Calculated properties

NiPdSiSr [R3m] was studied in HSE (remark: doubtful: it includes the strain energy of another functional's geometry), where its E_form equals -0.63 eV per atom.
Within r²SCAN, Na4IrO5 [I4] is found to have an E_form of -1.40 eV per atom.
Within r²SCAN, CrNa2Se6Zr2 [C2/m] is found to have an E_form of -1.40 eV per atom.
Hg3In2S6 [R3] was studied in r2SCAN+rVV10, where its E_form equals -0.44 eV per atom.
A disordered solid solution of PbxLa1−xTe (x = 0.733) [Fm-3m] was studied in r2SCAN+rVV10 (remark: The cell didn't keep the structure that is given, since its atoms moved up to 1.1 Å from their sites, so its values are those of a distorted form), where its E_form equals -0.81 eV per atom.
F8Li2PuYb [I-4] was studied in r²SCAN, where its E_form equals -3.85 eV per atom.
Within LAK, CoGe2RuY [I-4m2] (remark: doubtful: it includes the strain energy of another functional's geometry) is found to have an E_form of -0.54 eV per atom.
Within PET-OMAD-S+D3(BJ) (machine-learned potential), Cu4SSe5Zr2 [Cm] is found to have an E_form of -0.75 eV per atom.